When SrAu2Ga2 (space group P4/nmm) is calculated with DFT-HSE06, the volume per atom is 22 Å³/atom.

We ran DFT-r2SCAN on TaNb₂Ge₆ (space group #21) and found that its volume per atom is 16 Å³/atom.

When Ag₂AlTe₃ (space group #9) is calculated with DFT-r2SCAN, the volume per atom is 31 Å³/atom.

We ran r²SCAN+rVV10 on ordered SnTe₀.₇₅Se₀.₂₅ (space group #13) and found that its volume per atom is 30 Å³/atom.